DFT results

Compound  Symmetry  Functional  Result
trirutile LiFe2F6  P4_2nm, tetragonal  Boltzmann equation in r²SCAN+U  coherence fraction κ_C/κ_L at room temperature (r2SCAN+U, BTE) 16.18 %; r2SCAN+U average phonon linewidth-to-frequency ratio at room temperature 3.8 %
spiroffite-type Co2Te3O8  -  Boltzmann equation in r²SCAN+U  coherence fraction κ_C/κ_L at room temperature (r2SCAN+U, BTE) 15.18 %; average frequency-normalised phonon broadening at room temperature from r2SCAN+U Boltzmann transport calculations 2.77 %